Computed values

At the GGA-PBEsol level, monoclinic Hg2Zn3S3Te2 (space group Cm) shows a conventional cell volume of 498.7 Å³ and a number of atoms in the cell of 20.

According to RPBE, orthorhombic iron oxide (Fe4O5) (space group Cmcm) has a unit cell volume (Z = 4) of 369.0 Å³ and a volume per atom of 10.25 Å³.

At the r2SCAN+rVV10 level, tetragonal Be2SnSiAs4 (space group I-4) shows a unit-cell volume of 325.9 Å³ and a number of atoms in the cell of 16.

According to r²SCAN, Gd4N2SeS2 (space group C2/m) has a unit cell volume of 406.3 Å³ and a number of atoms in the cell of 18.